| Crystal | Symmetry | Theory | Result |
|---|---|---|---|
| MnNi15Al4 | P4/mmm | r2SCAN meta-GGA | unit cell volume 220.2 Å³; number of atoms in the cell 20 |
| Ga₇As₄Sb₃ | R3m | r2SCAN meta-GGA | unit cell volume (hexagonal axes, Z = 3) 1065 Å³ |
| AlPd₈ | I4/mmm | DFT (PBE) | unit cell volume 271.8 Å³; number of atoms in the cell 18 |
| In₂Fe₃Ag₅S₁₀ | Pm | r2SCAN meta-GGA | unit cell volume (20 atoms) 445.4 Å³ |
| HfPt2O6 | P-31m | BLYP | unit cell volume 108.4 Å³; number of formula units Z 1 |
| GaIn₂BSbP₃ | Pmm2 | PET-OMAD-S (machine-learned potential) | unit cell volume 175.5 Å³; number of atoms in the cell 8 |
| NbTaO₅ | Pmc2₁ | PET-MAD-S 1.6 (machine-learned potential) | unit cell volume (14 atoms) 250.5 Å³; volume per atom 17.90 Å³ |
| InTi₂N | P-3m1 | r2SCAN meta-GGA | unit cell volume 117.4 Å³; number of atoms in the cell 8 |